Computed values

Task: estimate the a dielectric-dependent hybrid+SOC result for the La<sub>0.5</sub>Bi<sub>0.5</sub>InO<sub>3</sub>/PbHfO<sub>3</sub> heterojunction on SrZr<sub>0.75</sub>Ge<sub>0.25</sub>O<sub>3</sub>(001).
Answer: valence band offset (first layer relative to the second layer) -0.126 eV, calculated bandgap of the first layer 4.018 eV and calculated bandgap of the second layer 3.416 eV

Q: What does r²SCAN+rVV10 give for ScThI6 [P-31m]?
A: The m<sub>e</sub>* in the ab plane is 9.7 m₀ and the electron mass parallel to the c-axis is 0.66 m₀.

Q: What does HSE06+SOC give for electron carriers in AgCu<sub>2</sub>TaS<sub>4</sub> [P-42m]?
A: The peak thermoelectric power factor per relaxation time at room temperature is 12 ×10¹⁰ W/(m K² s), the peak thermoelectric power factor per relaxation time at 600 K is 25 ×10¹⁰ W/(m K² s) and the peak thermoelectric power factor per relaxation time at 900 K is 33 ×10¹⁰ W/(m K² s).

Task: estimate the r²SCAN+rVV10 result for LaBi<sub>2</sub> [Cmmm].
Answer: resistivity–mean free path product along the worst axis 33.9 ×10⁻¹⁶ Ω m²

Q: What does r²SCAN give for LiZnPO<sub>4</sub> [Pna2<sub>1</sub>]?
A: The rms displacement u<sub>rms</sub> of P along [100] at T = 298 K is 0.077 Å, the rms vibrational amplitude of P in the b direction at 298 K is 0.077 Å, the r.m.s. amplitude of thermal vibration of P along the c-axis at T = 298 K is 0.078 Å, the rms displacement u<sub>rms</sub> of O along [100] at T = 298 K is 0.102 Å, the rms vibrational amplitude of O in the b direction at 298 K is 0.100 Å and the r.m.s. amplitude of thermal vibration of O along the c-axis at T = 298 K is 0.095 Å.

Q: What does r²SCAN+U give for Ba<sub>3</sub>LaPu<sub>2</sub>O<sub>9</sub> [P3m1]?
A: The average Bader volume of Ba is 25.9 Å^3, the average Bader volume of La is 17.6 Å^3, the average Bader volume of Pu is 15.1 Å^3 and the average Bader volume of O is 15.7 Å^3.

Task: estimate the TASK result for Al<sub>2</sub>SiTe [I-42d].
Answer: calculated energy difference ΔE<sub>g</sub> between the smallest direct and fundamental band gaps in TASK 0.00 eV

Q: What does HLE17 give for InAlN<sub>2</sub> [R3m]?
A: The calculated minimum direct band gap is 1.002 eV.
When Al0.5In0.5N (alloy, wurtzite, P63mc) is measured, the optical gap is 2.56 eV (film, sputtered on sapphire, degenerate n-type 10^20-10^21 cm-3, Burstein-Moss shifted).

Q: What does r²SCAN give for InGa<sub>3</sub>N<sub>4</sub> [Cm] (remark: signs depend on the cell's orientation)?
A: The piezoelectric coefficient d<sub>11</sub> is 0.8 pC/N, the piezoelectric coefficient d<sub>12</sub> is -0.8 pC/N, the piezoelectric coefficient d<sub>13</sub> is -0.4 pC/N, the piezoelectric coefficient d<sub>15</sub> is 5.9 pC/N, the piezoelectric coefficient d<sub>24</sub> is -5.3 pC/N and the piezoelectric coefficient d<sub>26</sub> is -2.1 pC/N.

Task: estimate the r²SCAN result for CuSeO<sub>4</sub>·H<sub>2</sub>O [P-1].
Answer: slope of E<sub>g</sub> versus pressure -51.8 meV/GPa, calculated bandgap volume deformation potential α<sub>V</sub> 1.82 eV, calculated volume deformation potential of the minimum direct band gap 1.92 eV, d ln μ/d ln V of the magnetic moment μ 0.02 and hydrostatic bulk modulus 35.1 GPa

Task: estimate the HSEsol result for BeGa<sub>4</sub>Se<sub>7</sub> [P1].
Answer: calculated lowest direct bandgap 2.13 eV and ρ<sub>calc</sub> 5.11 g/cm³

Q: What does r²SCAN give for Mg<sub>3</sub>Ta<sub>2</sub>O<sub>8</sub> [Cmce]?
A: The avg. on-site spring constant k of Mg is 160 N/m, the avg. on-site spring constant k of Ta is 800 N/m and the avg. on-site spring constant k of O is 256 N/m.

Task: estimate the GGA-PBEsol result for HfNiCuIn [F-43m] (biaxially strained by -2% in the (001) plane).
Answer: frequency of the lowest Γ-point optical mode (negative values denote imaginary frequencies) 133.9 cm⁻¹

Q: What does r²SCAN with HSE06 band edges give for Hf vacancy in beta-HfMo2O8 [C2/c]?
A: The number of singly occupied orbitals in the +3 charge state is 1, the number of singly occupied orbitals in the +2 charge state is 0.00, the number of singly occupied orbitals in the +1 charge state is 1, the number of singly occupied orbitals in the 0 charge state is 0.00, the number of singly occupied orbitals in the -1 charge state is 1 and the number of singly occupied orbitals in the -4 charge state is 0.00.

Q: What does r²SCAN+rVV10 with HSE06 band edges give for cubic Ag (100) deposited on orthorhombic BeO<sub>2</sub>H<sub>2</sub> (001) (remark: this method failed a lab check: a barrier's change between two metals on one substrate)?
A: The Schottky barrier height for electrons is 2.50 eV and the Schottky barrier height for holes is 5.11 eV.

Q: What does r²SCAN+U shifted to the HSE06 gap give for Ca<sub>2</sub>Cr(PO<sub>4</sub>)<sub>2</sub>·2H<sub>2</sub>O [P-1]?
A: The E<sub>onset</sub> (direct absorption, α = 1/μm) is 4.43 eV, the calculated blueshift of the absorption onset from the bandgap is 0.06 eV, the E<sub>onset</sub> (direct absorption, α = 10/μm) is 7.61 eV, the α<sub>direct</sub> at λ = 589 nm is 0.00 per μm and the ideal PCE at 0.5 μm absorber thickness (direct transitions only) is 0.0 %.

Q: What does DD-r²SCANH give for Sr3MoO6 [P21/c]?
A: The calculated bandgap energy is 4.41 eV.

Task: estimate the r²SCAN result for CuZnO(AsO<sub>4</sub>) [Pnnm] (remark: has imaginary modes).
Answer: frequency of the most unstable phonon mode -23 cm⁻¹ and phonon cut-off frequency ν<sub>max</sub> 924 cm⁻¹

Q: What does r²SCAN give for Pb<sub>4</sub>CdSTe<sub>4</sub> [R3m] (under +1.2% shear between [11-20] and [1-100])?
A: The frequency of the lowest Γ-point optical mode (negative values denote imaginary frequencies) is 21.00 cm⁻¹.

Q: What does PBEsol+DMFT give for CaRu<sub>2</sub>GeAs [I4mm]?
A: The largest screened d-shell local moment in the paramagnetic phase is 0.083 μB, the highest instantaneous on-site magnetic moment of the d electrons is 1.431 μB and the m*/m<sub>band</sub> is 1.124.

Q: What does HSE12 give for Y<sub>6</sub>FeBi<sub>2</sub> [P-62m] (in the Y<sub>6</sub>FeSb<sub>2</sub> lattice)?
A: The calculated bandgap energy is 0.00 eV.

Q: What does r²SCAN's bands fitted to HSE06's (with spin-orbit coupling) give for Ag<sub>2</sub>SnCl<sub>6</sub> [R-3]?
A: The HSE06+SOC band gap of the bands used is 3.42 eV.

Q: What does r²SCAN give for Hf<sub>5</sub>ZrN<sub>5</sub> [C2/m]?
A: The DOS at the Fermi level is 0.30 per eV per atom.

Q: What does r²SCAN give for BaInAlSi [I4/mmm]?
A: The atomic volume is 30.3 A^3/atom.

Q: What does HSE give for Ba3LaSn2O9 [P-3m1]?
A: The calculated spin-resolved band gap (one channel) is 4.56 eV.

Q: What does GGA-PBEsol give for Fe<sub>3</sub>Co<sub>4</sub>Al [P4/mmm]?
A: The majority-spin plasma energy is 5.0 eV, the N(E<sub>F</sub>) for majority spin is 0.18 per eV per atom, the majority-spin electron–phonon coupling constant λ is 0.11, the λ<sub>tr</sub> (majority spin) is 0.11, the minority-spin plasma energy is 2.1 eV and the minority-spin electronic density of states N_↓(E<sub>F</sub>) is 0.31 per eV per atom.

Q: What does r²SCAN+U give for SrCoPuO<sub>5</sub> [C2/c]?
A: The E<sub>VBM</sub> − E<sub>VBM</sub>(opposite spin) is 0.09 eV and the absolute difference between majority- and minority-spin CBM energies is 0.84 eV.

Task: estimate the r²SCAN+rVV10 result for cubic Na (110) grown on orthorhombic GdGaO<sub>3</sub> (100).
Answer: shortest film–substrate distance 2.21 Å and interfacial dipole shift -0.842 eV

Q: What does HSE give for MnGa2Se4 [I-4]?
A: The E<sub>form</sub> is -0.83 eV per atom.

Task: estimate the r²SCAN+rVV10 result for a neutral cadmium vacancy defect (VCd) in wurtzite CdSe (μ_Cd at the Cd-rich limit).
Answer: E<sub>form</sub> 3.78 eV

Q: What does r²SCAN+rVV10 give for Ga<sub>2</sub>ZrF<sub>6</sub> [C2/m]?
A: The absolute value of the nuclear quadrupole coupling constant of zirconium is 7.01 MHz and the highest Zr NQR frequency is 1.91 MHz.

Q: What does GGA-PBEsol give for a neutral Se vacancy (6-fold site) in Sr3La3ScSe8 [R-3m] (30-atom cell)?
A: The mean density of states in a window of roughly ±0.4 eV centred on E<sub>F</sub> is 0.424 states/eV per atom.